r²SCAN predicts that Hf2ZrTi3In2 [Fmmm] has a conventional cell volume of 636.3 Å³, a number of atoms in the cell of 32 and a volume per atom of 19.89 Å³.